Calculated properties

1. LaCuS2 (P21/c): DFT (r2SCAN) Fröhlich α (electrons) 1.14, electron polaron binding energy Ep 36 meV, polaron mass for electrons 0.75 m_e, Fröhlich electron-phonon coupling parameter for holes 1.20, polaronic binding energy of a hole 38 meV, hole polaron effective mass 0.77 m_e
2. Ag3SbS4 (No. 121): DFT (r2SCAN) Fröhlich α (electrons) 0.227, electron polaron binding energy Ep 5.8 meV, polaron mass for electrons 0.12 m_e, Fröhlich electron-phonon coupling parameter for holes 0.534, polaronic binding energy of a hole 14 meV, mean energy of the longitudinal polar phonons 25 meV
3. Ag2MgSnS4 (No. 82): DFT (r2SCAN) Fröhlich α (electrons) 0.477, electron polaron binding energy Ep 17 meV, polaron mass for electrons 0.23 m_e, Fröhlich electron-phonon coupling parameter for holes 0.997, polaronic binding energy of a hole 35 meV, mean energy of the longitudinal polar phonons 35 meV
4. Cs2K2TeO5 (No. 136): DFT (r2SCAN) Fröhlich α (electrons) 3.71, electron polaron binding energy Ep 118 meV, polaron mass for electrons 1.1 m_e, Fröhlich electron-phonon coupling parameter for holes 23.7, mean energy of the longitudinal polar phonons 30 meV
5. Sr3MgSiN4 (No. 52): DFT (r2SCAN) Fröhlich α (electrons) 1.40, electron polaron binding energy Ep 75 meV, polaron mass for electrons 0.52 m_e, mean energy of the longitudinal polar phonons 52 meV
6. Cd2SnGeP4 (No. 82): DFT (r2SCAN) Fröhlich α (electrons) 0.104, electron polaron binding energy Ep 3.9 meV, polaron mass for electrons 0.090 m_e, Fröhlich electron-phonon coupling parameter for holes 0.198, polaronic binding energy of a hole 7.5 meV, mean energy of the longitudinal polar phonons 38 meV
7. Li4Al3Ge3O12I sodalite: DFT (r2SCAN) Fröhlich α (electrons) 1.97, electron polaron binding energy Ep 134 meV, polaron mass for electrons 0.69 m_e, mean energy of the longitudinal polar phonons 66 meV
8. AgGa3As2Se2 (No. 115): DFT (r2SCAN) Fröhlich α (electrons) 0.120, electron polaron binding energy Ep 3.2 meV, polaron mass for electrons 0.062 m_e, Fröhlich electron-phonon coupling parameter for holes 0.332, polaronic binding energy of a hole 8.8 meV, hole polaron effective mass 0.60 m_e
9. Sr3Ga2N4 (No. 52): DFT (r2SCAN) Fröhlich α (electrons) 1.38, electron polaron binding energy Ep 58 meV, polaron mass for electrons 0.36 m_e, mean energy of the longitudinal polar phonons 42 meV
10. HgCdO2 (No. 12): DFT (r2SCAN) Fröhlich α (electrons) 0.863, electron polaron binding energy Ep 41 meV, polaron mass for electrons 0.43 m_e, mean energy of the longitudinal polar phonons 47 meV
11. DyNiSb (No. 216): DFT (r2SCAN) Fröhlich α (electrons) 0.211, electron polaron binding energy Ep 4.9 meV, Fröhlich electron-phonon coupling parameter for holes 0.128, polaronic binding energy of a hole 3.0 meV, hole polaron effective mass 0.34 m_e, mean energy of the longitudinal polar phonons 23 meV
12. β′-molybdenum trioxide (No. 14): DFT (r2SCAN) Fröhlich α (electrons) 2.34, mean energy of the longitudinal polar phonons 66 meV